Computed values

## monoclinic Rb3La2SmTe6 [C2/m, No. 12]
r²SCAN+rVV10 results
remark: 4f levels left out
E_hull: 2 meV/atom
density ρ: 5.07 g/cm^3

## monoclinic Ba2CaLaSe4 [P2/m, No. 10]
r²SCAN+rVV10 results
real part ε1 of the complex permittivity for 633 nm light: 3.0
absorptive part ε2 of the complex permittivity for 633 nm light: 0.59

## Rb2GeP2 [Ibam]
r²SCAN+rVV10 results
Vzz(Rb): 4.72 ×10²¹ V/m²
Rb-site field-gradient asymmetry parameter: 0.75
Rb quadrupolar coupling magnitude: 15.2 MHz
highest zero-field quadrupole resonance frequency of the Rb nuclei: 8.31 MHz
Vzz(Ge): -1.49 ×10²¹ V/m²
Ge-site field-gradient asymmetry parameter: 0.58

## tetragonal AgNi2VS4 [P-42m, No. 111], at 600 K
r2SCAN results
median free path ℓ of the phonons that carry heat: 15 nm
median group velocity vg of the heat carriers: 2.0 km/s
τ_median of heat-conducting phonons: 6.7 ps